With r²SCAN, we obtain for Lu5C in R-3m, No. 166 (on the lattice of Sc5C) a softest optical mode frequency at q = 0 (negative if unstable) of 23.90 cm-1.
Calculations on NbCdGa2 in P4/mmm, No. 123 (on the lattice of HfCdGa2) with r²SCAN yield a softest optical mode frequency at q = 0 (negative if unstable) of 101.1 cm-1.
With SevenNet-0 (machine-learned potential), we obtain for Sc2SnO in R-3m, No. 166 a softest optical mode frequency at q = 0 (negative if unstable) of 85.92 cm-1.
Calculations on PbSi3CGe3 in Amm2, No. 38 (+2.25% biaxial strain in the (010) plane) with PBEsol yield a softest optical mode frequency at q = 0 (negative if unstable) of 45.06 cm-1.
Calculations on HfZrPtS6 in P3m1 with PET-OMAD-S+D3(BJ) (machine-learned potential) yield a softest optical mode frequency at q = 0 (negative if unstable) of 34.13 cm-1.
Calculations on ordered TiSi0.5Ge0.5 in P2/m, No. 10 with PET-OMAD-S (machine-learned potential) yield a softest optical mode frequency at q = 0 (negative if unstable) of 126.6 cm-1.
With PBEsol, we obtain for Cd2SnPbGe2P2As2 in P1, No. 1 (+1.6% biaxial strain in the (100) plane) a softest optical mode frequency at q = 0 (negative if unstable) of 31.36 cm-1.
With PBEsol, we obtain for CuSnBiTe in R3m, No. 160 a softest optical mode frequency at q = 0 (negative if unstable) of 26.11 cm-1.